formula, space group, theory, reflectivity (450 nm) [%], reflectivity (550 nm) [%], reflectivity (633 nm) [%], reflectivity (650 nm) [%]
Ni3PtTe8, No. 12, r²SCAN+rVV10, 59, 67, 68, 67
Sr2Ag5Zn12, R-3m, r2SCAN, 68, 72, 77, 78